Simulation summary

* CuAl2PN4 in I-42m: r2SCAN+rVV10 net moment per formula unit 0.00 μB